Within r2SCAN's bands fitted to HSE06's (with spin-orbit coupling), Ga<sub>4</sub>HgP<sub>4</sub>Se [R3m] is found to have an electronic band gap used (HSE06 hybrid functional, spin-orbit effects included) of 1.52 eV.